According to r²SCAN, LaAu3Si2 [C2/m] has a unit-cell volume (24 atoms) of 473.5 Å³. At the r²SCAN level, Pr4CoNi [Pmc2_1] shows a unit-cell volume (Z = 2) of 316.3 Å³. At the r²SCAN level, Hf4Fe4Ge7 [I4/mmm] shows a unit-cell volume (Z = 4) of 921.0 Å³. At the SevenNet-0+D3(BJ) (machine-learned potential) level, LaY3Al4O12 [Im-3m] shows a unit-cell volume of 410.2 Å³, a number of formula units Z of 2 and a volume per atom of 10.26 Å³. According to GGA-PBEsol, BaSn [Cmcm] has a unit-cell volume (8 atoms) of 304.9 Å³ and a volume per atom of 38.11 Å³. According to GGA-PBE, KYCuO3 [Imm2] has a unit-cell volume (12 atoms) of 167.1 Å³ and a volume per atom of 13.92 Å³. According to rev-vdW-DF2, HfSn2S5Se [Cm] has a unit-cell volume of 421.5 Å³, a number of atoms in the cell of 18 and a volume per atom of 23.42 Å³. At the GGA-PBEsol level, CdHgS2 [R3m] shows a unit-cell volume (hexagonal axes) of 301.9 Å³ and a number of formula units Z of 3. According to r2SCAN+rVV10, Ra2Ta2O7 [Cmcm] has a unit-cell volume of 658.7 Å³, a number of formula units Z of 4 and a volume per atom of 14.97 Å³. According to r²SCAN, Li2SiOS2 [Cmc2_1] has a unit-cell volume (Z = 4) of 408.7 Å³. According to PET-OMAD-S (machine-learned potential), zinc-blende cadmium selenide [F-43m] has a unit-cell volume of 225.2 Å³ and a number of atoms in the cell of 8. According to r²SCAN, Y3MgRhIr2Sn2 [Amm2] has a unit-cell volume (Z = 2) of 377.3 Å³ and a volume per atom of 20.96 Å³. At the r2SCAN+D3(BJ) level, MgZn4SeTe4 [Imm2] shows a unit-cell volume (20 atoms) of 556.2 Å³ and a volume per atom of 27.81 Å³. According to r2SCAN+rVV10, ZrSn2O4 [P2_1/c] has a unit-cell volume of 416.1 Å³ and a number of formula units Z of 4. At the PET-OMat-S (machine-learned potential) level, scandium monotelluride [Fm-3m] shows a unit-cell volume (8 atoms) of 205.0 Å³ and a volume per atom of 25.63 Å³. According to r²SCAN, Mg2Sn4Se5Te [P3m1] has a unit-cell volume of 314.5 Å³ and a number of atoms in the cell of 12.